compound	space group	functional	result
WMo3	Fm-3m	PBEsol with spin–orbit coupling	superconducting gap 0.043 meV; London penetration depth 32 nm; coherence length 2700 nm; Sommerfeld coefficient with phonon enhancement 7.3 mJ/(K² mol of formula units); states of both spins at Fermi level 0.56 per eV per atom; plasma energy 7.3 eV
Ba₂Bi₃	Immm	PBEsol with spin–orbit coupling	superconducting gap 0.21 meV; gap spread 59 %; London penetration depth 78 nm; coherence length 360 nm; Sommerfeld coefficient with phonon enhancement 8.7 mJ/(K² mol of formula units); states of both spins at Fermi level 0.44 per eV per atom
Ca₂Pt₃ZnSi₄	P-4m2	r²SCAN	superconducting gap 0.22 meV; gap spread 17 %; London penetration depth 47 nm; coherence length 440 nm; Sommerfeld coefficient with phonon enhancement 13 mJ/(K² mol of formula units); states of both spins at Fermi level 0.36 per eV per atom
Mg₆Al₇	R-3m	r²SCAN	superconducting gap 0.045 meV; London penetration depth 36 nm; coherence length 3200 nm; Sommerfeld coefficient with phonon enhancement 15 mJ/(K² mol of formula units); states of both spins at Fermi level 0.36 per eV per atom; plasma energy 6.5 eV
MoIr₃	P6₃/mmc	r²SCAN	superconducting gap 0.056 meV; London penetration depth 42 nm; coherence length 1500 nm; Sommerfeld coefficient with phonon enhancement 7.6 mJ/(K² mol of formula units); states of both spins at Fermi level 0.57 per eV per atom; plasma energy 5.6 eV
LaOsGe₃	I4mm	r²SCAN	superconducting gap 0.034 meV; London penetration depth 62 nm; coherence length 2400 nm; Sommerfeld coefficient with phonon enhancement 6.4 mJ/(K² mol of formula units); states of both spins at Fermi level 0.39 per eV per atom; plasma energy 3.7 eV
HfTa₃C₄	Pm-3m	r²SCAN	superconducting gap 1.3 meV; gap spread 43 %; London penetration depth 36 nm; coherence length 84 nm; Sommerfeld coefficient with phonon enhancement 9.5 mJ/(K² mol of formula units); states of both spins at Fermi level 0.28 per eV per atom
CaNiGe	P4/nmm	r²SCAN	superconducting gap 0.17 meV; gap spread 74 %; London penetration depth 57 nm; coherence length 360 nm; Sommerfeld coefficient with phonon enhancement 7.7 mJ/(K² mol of formula units); states of both spins at Fermi level 0.72 per eV per atom